Simulation summary

* Yb4Ge3O9F6 (Cmcm): r2SCAN meta-GGA energy above hull 0.0 meV/atom, cohesive energy 5.39 eV/atom, density 7.03 g/cm³, formation energy with spin-orbit coupling -3.110 eV/atom
* KYbFeO3 (Cmcm, no. 63): r2SCAN+U energy above hull 154 meV/atom, density 5.29 g/cm³
* Cu5V2O10 (P21/c): r2SCAN+U energy above hull 9 meV/atom, density 4.88 g/cm³ [measured: density = 4.96 g/cm³ (stoiberite, calculated from X-ray cell)]
* RbKZnF4 (I4mm, no. 107): r2SCAN meta-GGA energy above hull 4 meV/atom, cohesive energy 3.80 eV/atom, density 3.94 g/cm³
* KY(SO4)2 (P-3): r2SCAN meta-GGA energy above hull 26 meV/atom, cohesive energy 5.05 eV/atom, density 2.85 g/cm³
* C14H12O3 (P-1): r2SCAN+rVV10 energy above hull 187 meV/atom, cohesive energy 5.19 eV/atom, density 1.37 g/cm³
* Ac4N2S3 (Pnnm, no. 58): r2SCAN+rVV10 energy above hull 0.0 meV/atom, cohesive energy 5.94 eV/atom, density 7.39 g/cm³, formation energy with spin-orbit coupling -2.141 eV/atom
* Ca2MgSi2O7 (P21/c, no. 14): r2SCAN meta-GGA energy above hull 20 meV/atom, cohesive energy 6.15 eV/atom, density 3.07 g/cm³ [measured: Ca2MgSi2O7 (akermanite, tetragonal, P-421m): density = 2.938 g/cm³ (298 K)]
* NaPuSn2Cl8 (P-1, no. 2): r2SCAN+rVV10 energy above hull 58 meV/atom, cohesive energy 3.61 eV/atom, density 3.82 g/cm³, formation energy with spin-orbit coupling -1.731 eV/atom
* double perovskite Pb2MgTeO6 (R-3, no. 148): r2SCAN meta-GGA energy above hull 2 meV/atom, cohesive energy 4.28 eV/atom, density 8.61 g/cm³, formation energy with spin-orbit coupling -1.542 eV/atom
* Na2LuMoO4(PO4) (Ibca, no. 73): r2SCAN meta-GGA energy above hull 19 meV/atom, cohesive energy 5.63 eV/atom, density 4.35 g/cm³
* Cs4CeF7 (C2/m): r2SCAN+U energy above hull 63 meV/atom, density 4.12 g/cm³
* SrV2F12 (P-4m2): r2SCAN+rVV10 energy above hull 55 meV/atom, cohesive energy 4.71 eV/atom, density 3.16 g/cm³
* KCaFeBr5 (C2/c, no. 15): r2SCAN+U+rVV10 energy above hull 56 meV/atom, density 3.34 g/cm³
* Ba4CoI2O12 (R-3m, no. 166): r2SCAN meta-GGA energy above hull 48 meV/atom, cohesive energy 4.42 eV/atom, density 6.52 g/cm³, formation energy with spin-orbit coupling -1.806 eV/atom
* CsLa2AgSe4 (Cmcm, no. 63): r2SCAN+rVV10 energy above hull 0.0 meV/atom, cohesive energy 4.73 eV/atom, density 5.57 g/cm³